formula & space group & method & result \\
\hline
Pb2VMoO6 (lead vanadium molybdenum oxide) & No. 14 & r²SCAN+U & unit cell volume (Z = 2) 248.6 Å³; volume per atom 12.43 Å³ \\
PtSTe & No. 160 & r²SCAN+rVV10 & cell volume (hexagonal axes) 196.8 Å³; number of formula units Z 3 \\
Rb(UO2)2(C2O4)2(OH)·2H2O & No. 11 & r²SCAN+U & unit cell volume (Z = 2) 737.1 Å³ \\
Pt4AgPdGe2 & Cm & HSE12s+SOC & cell volume 246.1 Å³; number of atoms in the cell 16; volume per atom 15.38 Å³ \\